Ta4N5 (space group I4/m, no. 87)
functional: r2SCAN
closest Ta–N contact distance: 2.07 angstrom

Mn2Nd (space group Ama2, no. 40)
functional: r2SCAN
Mn–Mn nearest-neighbor distance: 2.75 angstrom
closest Nd–Mn contact distance: 3.23 angstrom

C7H3N2O6Rb (space group C2/c, no. 15)
functional: r2SCAN+rVV10
closest C–H contact distance: 1.08 angstrom
closest O–N contact distance: 1.22 angstrom
closest C–O contact distance: 1.25 angstrom
C–C nearest-neighbor distance: 1.39 angstrom
closest Rb–O contact distance: 2.77 angstrom

PbCaK2Cl6 (space group P21/c, no. 14)
functional: r2SCAN+rVV10
closest Ca–Cl contact distance: 2.71 angstrom
closest Pb–Cl contact distance: 2.87 angstrom
closest K–Cl contact distance: 3.08 angstrom

Nb7Li3O19 (space group P63/m, no. 176)
functional: r2SCAN
closest Li–O contact distance: 1.87 angstrom
closest Nb–O contact distance: 1.91 angstrom

PdSi64 (space group R-3m)
functional: r2SCAN
Si–Si nearest-neighbor distance: 2.32 angstrom
closest Pd–Si contact distance: 2.40 angstrom

SrTlPSe4 (space group P21/m, no. 11)
functional: r2SCAN+rVV10
closest P–Se contact distance: 2.19 angstrom
closest Sr–Se contact distance: 3.09 angstrom
closest Tl–Se contact distance: 3.26 angstrom

Ba6BiSb2I3 (space group C2/m)
functional: r2SCAN+rVV10
closest Ba–Sb contact distance: 3.42 angstrom
closest Ba–Bi contact distance: 3.45 angstrom
closest Ba–I contact distance: 3.70 angstrom

Fe2GaAl (space group I4/mmm)
functional: r2SCAN
closest Fe–Al contact distance: 2.57 angstrom
closest Fe–Ga contact distance: 2.57 angstrom

Sn3Sb (space group P4/mmm, no. 123)
functional: r2SCAN+rVV10
closest Sn–Sb contact distance: 3.04 angstrom
Sn–Sn nearest-neighbor distance: 3.04 angstrom

CaLu2O4 (space group Cmcm)
functional: r2SCAN
closest Lu–O contact distance: 2.15 angstrom
closest Ca–O contact distance: 2.29 angstrom

Zr4Co3Zn (space group Pmm2)
functional: r2SCAN
closest Zr–Co contact distance: 2.58 angstrom
closest Co–Zn contact distance: 2.62 angstrom

AuCa2Si2 (space group C2/m, no. 12)
functional: r2SCAN
Si–Si nearest-neighbor distance: 2.31 angstrom
closest Au–Si contact distance: 2.51 angstrom
closest Ca–Si contact distance: 3.06 angstrom
closest Ca–Au contact distance: 3.11 angstrom

V3Ti3Ge5 (space group C2/m, no. 12)
functional: r2SCAN
closest V–Ge contact distance: 2.47 angstrom
closest Ti–Ge contact distance: 2.49 angstrom
Ge–Ge nearest-neighbor distance: 2.50 angstrom

FeMgNaF6 (space group P321, no. 150)
functional: r2SCAN+U
closest Fe–F contact distance: 1.94 angstrom
closest Mg–F contact distance: 1.98 angstrom
closest Na–F contact distance: 2.22 angstrom

PdNi2Hf (space group P4/mmm, no. 123)
functional: r2SCAN
closest Hf–Ni contact distance: 2.67 angstrom
closest Ni–Pd contact distance: 2.67 angstrom

Ag2InCl5 (space group Cm)
functional: r2SCAN+rVV10
closest In–Cl contact distance: 2.46 angstrom
closest Ag–Cl contact distance: 2.61 angstrom

ZrNp2Li3S6 (space group C2/m, no. 12)
functional: r2SCAN
closest Li–S contact distance: 2.60 angstrom
closest Zr–S contact distance: 2.61 angstrom
closest Np–S contact distance: 2.78 angstrom

pentacopper silicide (space group P4/mmm, no. 123)
functional: r2SCAN
Cu–Cu nearest-neighbor distance: 2.52 angstrom
closest Cu–Si contact distance: 2.55 angstrom

KAsOF4 (space group P21/c, no. 14)
functional: r2SCAN
closest As–F contact distance: 1.75 angstrom
closest As–O contact distance: 1.79 angstrom
closest K–F contact distance: 2.71 angstrom

In6Mg5Sr (space group Cmmm, no. 65)
functional: r2SCAN
closest Mg–In contact distance: 3.07 angstrom
Mg–Mg nearest-neighbor distance: 3.08 angstrom
closest Sr–In contact distance: 3.34 angstrom

Ga3Mo2Y4C3 (space group C2/c, no. 15)
functional: r2SCAN
closest Mo–C contact distance: 2.09 angstrom
closest Y–C contact distance: 2.47 angstrom
Ga–Ga nearest-neighbor distance: 2.54 angstrom

Cs2TlGaF6 (space group Fm-3m)
functional: r2SCAN
closest Ga–F contact distance: 1.90 angstrom
closest Tl–F contact distance: 2.68 angstrom
closest Cs–F contact distance: 3.26 angstrom

Cs3EuAs2O8 (space group P21/m, no. 11)
functional: r2SCAN
closest As–O contact distance: 1.66 angstrom
closest Eu–O contact distance: 2.30 angstrom
closest Cs–O contact distance: 2.89 angstrom

GaPtTi2 (space group P4/mmm, no. 123)
functional: r2SCAN
closest Ti–Pt contact distance: 2.75 angstrom
closest Ti–Ga contact distance: 2.77 angstrom

ordered Hf0.5Zr0.5RhCuIn (space group P-4m2, no. 115)
functional: r2SCAN
closest Cu–In contact distance: 2.77 angstrom
closest Hf–Cu contact distance: 2.77 angstrom
closest Hf–Rh contact distance: 2.77 angstrom
closest Rh–In contact distance: 2.77 angstrom
closest Zr–Rh contact distance: 2.80 angstrom

Bi4Pd3Ce3 (space group I-43d, no. 220)
functional: r2SCAN+rVV10
closest Pd–Bi contact distance: 2.81 angstrom
closest Ce–Pd contact distance: 3.07 angstrom

orthorhombic dicalcium silicide (space group Pnma, no. 62)
functional: r2SCAN
closest Ca–Si contact distance: 2.98 angstrom

NiCa3 (space group Cmcm, no. 63)
functional: r2SCAN+rVV10
closest Ca–Ni contact distance: 2.85 angstrom

PdNdKO3 (space group C2/m, no. 12)
functional: r2SCAN
closest Pd–O contact distance: 1.99 angstrom
closest Nd–O contact distance: 2.35 angstrom
closest K–O contact distance: 2.66 angstrom

GaZn3Pd4La2 (space group P-4m2, no. 115)
functional: r2SCAN
closest Pd–Zn contact distance: 2.51 angstrom
closest Pd–Ga contact distance: 2.55 angstrom
closest La–Zn contact distance: 3.30 angstrom

vanadium(IV) sulfate (space group P1, no. 1)
functional: r2SCAN+U
closest S–O contact distance: 1.41 angstrom
closest V–O contact distance: 1.83 angstrom